Task: estimate the MS2 result for PtAg2Cu (Cmmm, orthorhombic).
Answer: volume of the conventional unit cell (8 atoms) 119.7 Å³

Task: estimate the DFT (PBE) result for sodium peroxide (NaO) (Immm, orthorhombic).
Answer: volume of the conventional unit cell (8 atoms) 109.2 Å³ and volume per atom 13.64 Å³

Task: estimate the DFT (PBEsol) result for MgAgSn2 (P4/mmm, tetragonal).
Answer: volume of the conventional unit cell 87.80 Å³, number of formula units Z 1 and volume per atom 21.95 Å³

Task: estimate the GFN1-xTB (tight binding) result for TaNbW12 (Cmmm).
Answer: volume of the conventional unit cell 468.7 Å³ and number of formula units Z 2